Calculations on Zr4Ti2In3N3 [C2/c] with r2SCAN yield a titanium electric field gradient (Vzz) of 1.55 ×10²¹ V/m², a Ti-site field-gradient asymmetry parameter of 0.38, a Ti NQCC (absolute value) of 9.25 MHz and a highest NQR transition frequency for Ti of 1.95 MHz.

Calculations on ScRh₄In₃ [I4/mmm, No. 139] with r2SCAN yield a scandium electric field gradient (Vzz) of -0.13 ×10²¹ V/m², a Sc-site field-gradient asymmetry parameter of 0.00, a Sc NQCC (absolute value) of 0.679 MHz, a highest NQR transition frequency for Sc of 0.146 MHz, a rhodium electric field gradient (Vzz) of 1.68 ×10²¹ V/m² and a Rh-site field-gradient asymmetry parameter of 0.72.

Calculations on LiMnO(PO₄) [P1̄, No. 2] with r2SCAN+U yield a lithium electric field gradient (Vzz) of 0.158 ×10²¹ V/m², a Li-site field-gradient asymmetry parameter of 0.98, a Li NQCC (absolute value) of 0.153 MHz, a highest NQR transition frequency for Li of 0.088 MHz, a phosphorus electric field gradient (Vzz) of -0.68 ×10²¹ V/m² and a P-site field-gradient asymmetry parameter of 1.

Calculations on YVS₃ [Pnma, No. 62] with r2SCAN yield an yttrium electric field gradient (Vzz) of -5.77 ×10²¹ V/m², an Y-site field-gradient asymmetry parameter of 0.37, a vanadium electric field gradient (Vzz) of 5.57 ×10²¹ V/m², a V-site field-gradient asymmetry parameter of 0.85, a V NQCC (absolute value) of 7.01 MHz and a highest NQR transition frequency for V of 1.38 MHz.

With r2SCAN, we obtain for Mg₂Ru₅AlP₂ [P4/mbm, No. 127] a magnesium electric field gradient (Vzz) of 0.56 ×10²¹ V/m², a Mg-site field-gradient asymmetry parameter of 0.18, a Mg NQCC (absolute value) of 2.67 MHz, a highest NQR transition frequency for Mg of 0.797 MHz, an aluminum electric field gradient (Vzz) of 1.12 ×10²¹ V/m² and an Al-site field-gradient asymmetry parameter of 0.00.

With r2SCAN+rVV10, we obtain for Tl₂(SeH)Cl [P2₁/m, No. 11] a hydrogen electric field gradient (Vzz) of 1.75 ×10²¹ V/m², a H-site field-gradient asymmetry parameter of 0.01, a H NQCC (absolute value) of 0.121 MHz, a highest NQR transition frequency for H of 0.091 MHz, a selenium electric field gradient (Vzz) of 36.9 ×10²¹ V/m² and a Se-site field-gradient asymmetry parameter of 0.02.

With r2SCAN, we obtain for Gd₃Os₄Ge₁₃ [Pm3̄n, No. 223] a gadolinium electric field gradient (Vzz) of 19.7 ×10²¹ V/m², a Gd-site field-gradient asymmetry parameter of 0.00, a Gd NQCC (absolute value) of 605 MHz and a highest NQR transition frequency for Gd of 302 MHz.

Calculations on BaAu(HF2)F4 [P-1] with r2SCAN yield a barium electric field gradient (Vzz) of 6.18 ×10²¹ V/m², a Ba-site field-gradient asymmetry parameter of 0.46, a Ba NQCC (absolute value) of 35.2 MHz, a highest NQR transition frequency for Ba of 18.2 MHz, a hydrogen electric field gradient (Vzz) of 0.67 ×10²¹ V/m² and a H-site field-gradient asymmetry parameter of 0.07.

With r2SCAN, we obtain for Ac2ZnPtO6 [P21/c] a zinc electric field gradient (Vzz) of 0.35 ×10²¹ V/m², a Zn-site field-gradient asymmetry parameter of 0.28, a Zn NQCC (absolute value) of 1.02 MHz, a highest NQR transition frequency for Zn of 0.302 MHz, an actinium electric field gradient (Vzz) of -21.4 ×10²¹ V/m² and an Ac-site field-gradient asymmetry parameter of 0.20.

With r2SCAN, we obtain for Na₃Ca₄(PO₄)₃(TeO₃) [P6₃, No. 173] a sodium electric field gradient (Vzz) of 1.14 ×10²¹ V/m², a Na-site field-gradient asymmetry parameter of 0.66, a Na NQCC (absolute value) of 2.88 MHz, a highest NQR transition frequency for Na of 1.54 MHz, a phosphorus electric field gradient (Vzz) of 1.27 ×10²¹ V/m² and a P-site field-gradient asymmetry parameter of 0.91.

Calculations on ScCoSn [P-62m] with r2SCAN yield a scandium electric field gradient (Vzz) of 1.21 ×10²¹ V/m², a Sc-site field-gradient asymmetry parameter of 0.32, a Sc NQCC (absolute value) of 6.46 MHz, a highest NQR transition frequency for Sc of 1.37 MHz, a tin electric field gradient (Vzz) of 14.8 ×10²¹ V/m² and a Sn-site field-gradient asymmetry parameter of 0.41.

With r2SCAN, we obtain for Hf₄CuAg [P4/mmm, No. 123] a copper electric field gradient (Vzz) of -4.63 ×10²¹ V/m², a Cu-site field-gradient asymmetry parameter of 0.00, a Cu NQCC (absolute value) of 24.6 MHz, a highest NQR transition frequency for Cu of 12.3 MHz, a silver electric field gradient (Vzz) of -5.89 ×10²¹ V/m² and an Ag-site field-gradient asymmetry parameter of 0.00.

Calculations on Ba₄AgTa₃O₁₂ [Im3̄m, No. 229] with r2SCAN yield a silver electric field gradient (Vzz) of 0.00 ×10²¹ V/m², a barium electric field gradient (Vzz) of -0.49 ×10²¹ V/m², a Ba-site field-gradient asymmetry parameter of 0.00, a Ba NQCC (absolute value) of 2.77 MHz, a highest NQR transition frequency for Ba of 1.39 MHz and a tantalum electric field gradient (Vzz) of -81.1 ×10²¹ V/m².

Calculations on CdGa₂Br₂Cl₆ [P3̄, No. 147] with r2SCAN+rVV10 yield a cadmium electric field gradient (Vzz) of -0.169 ×10²¹ V/m², a Cd-site field-gradient asymmetry parameter of 0.00, a gallium electric field gradient (Vzz) of -5.64 ×10²¹ V/m², a Ga-site field-gradient asymmetry parameter of 0.00, a Ga NQCC (absolute value) of 23.3 MHz and a highest NQR transition frequency for Ga of 11.7 MHz.

Calculations on BaPd₃Zn₂ [P6/mmm, No. 191] with r2SCAN yield a barium electric field gradient (Vzz) of 9.98 ×10²¹ V/m², a Ba-site field-gradient asymmetry parameter of 0.00, a Ba NQCC (absolute value) of 56.9 MHz, a highest NQR transition frequency for Ba of 28.5 MHz, a palladium electric field gradient (Vzz) of -10.9 ×10²¹ V/m² and a Pd-site field-gradient asymmetry parameter of 0.11.

Calculations on Ti₅Pd₆Zn [Immm, No. 71] with r2SCAN yield a zinc electric field gradient (Vzz) of -0.96 ×10²¹ V/m², a Zn-site field-gradient asymmetry parameter of 0.29, a Zn NQCC (absolute value) of 2.84 MHz and a highest NQR transition frequency for Zn of 0.838 MHz.

Calculations on Y₂BiSe [R3̄m, No. 166] with r2SCAN+rVV10 yield an yttrium electric field gradient (Vzz) of 0.29 ×10²¹ V/m², an Y-site field-gradient asymmetry parameter of 0.00, a bismuth electric field gradient (Vzz) of 4.56 ×10²¹ V/m², a Bi-site field-gradient asymmetry parameter of 0.00, a Bi NQCC (absolute value) of 46.6 MHz and a highest NQR transition frequency for Bi of 7.76 MHz.

With r2SCAN, we obtain for RhAuZn₂ [P4/mmm, No. 123] a rhodium electric field gradient (Vzz) of 2.00 ×10²¹ V/m², a Rh-site field-gradient asymmetry parameter of 0.00, a zinc electric field gradient (Vzz) of 3.60 ×10²¹ V/m², a Zn-site field-gradient asymmetry parameter of 0.04, a Zn NQCC (absolute value) of 10.6 MHz and a highest NQR transition frequency for Zn of 3.18 MHz.

Calculations on CoTiSe₄ [P2/m, No. 10] with r2SCAN+rVV10 yield a cobalt electric field gradient (Vzz) of 3.11 ×10²¹ V/m², a Co-site field-gradient asymmetry parameter of 0.46, a Co NQCC (absolute value) of 31.6 MHz, a highest NQR transition frequency for Co of 6.62 MHz, a titanium electric field gradient (Vzz) of -3.27 ×10²¹ V/m² and a Ti-site field-gradient asymmetry parameter of 0.10.

With r2SCAN, we obtain for Pd₂CuGe₄ [R3̄m, No. 166] a palladium electric field gradient (Vzz) of -2.60 ×10²¹ V/m², a Pd-site field-gradient asymmetry parameter of 0.00, a Pd NQCC (absolute value) of 41.4 MHz, a highest NQR transition frequency for Pd of 12.4 MHz, a copper electric field gradient (Vzz) of -4.05 ×10²¹ V/m² and a Cu-site field-gradient asymmetry parameter of 0.00.

Calculations on La₆AlTe₂ [P6̄2m, No. 189] with r2SCAN+rVV10 yield an aluminum electric field gradient (Vzz) of -1.91 ×10²¹ V/m², an Al-site field-gradient asymmetry parameter of 0.21, an Al NQCC (absolute value) of 6.77 MHz, a highest NQR transition frequency for Al of 2.01 MHz, a tellurium electric field gradient (Vzz) of 0.35 ×10²¹ V/m² and a Te-site field-gradient asymmetry parameter of 0.50.

Calculations on Sr₃ErRhO₆ [R3̄c, No. 167] with r2SCAN yield an oxygen electric field gradient (Vzz) of 7.95 ×10²¹ V/m², an O-site field-gradient asymmetry parameter of 0.15, an O NQCC (absolute value) of 4.92 MHz and a highest NQR transition frequency for O of 1.47 MHz.

With r2SCAN+rVV10, we obtain for TlCl [Cmcm, No. 63] a thallium electric field gradient (Vzz) of 4.79 ×10²¹ V/m², a Tl-site field-gradient asymmetry parameter of 0.66, a chlorine electric field gradient (Vzz) of -0.87 ×10²¹ V/m², a Cl-site field-gradient asymmetry parameter of 0.39, a Cl NQCC (absolute value) of 1.72 MHz and a highest NQR transition frequency for Cl of 0.884 MHz.

Calculations on TlErS2 [R-3m] with r2SCAN+rVV10 yield a thallium electric field gradient (Vzz) of -8.06 ×10²¹ V/m², a Tl-site field-gradient asymmetry parameter of 0.00, a sulfur electric field gradient (Vzz) of 1.15 ×10²¹ V/m², a S-site field-gradient asymmetry parameter of 0.00, a S NQCC (absolute value) of 1.93 MHz and a highest NQR transition frequency for S of 0.963 MHz.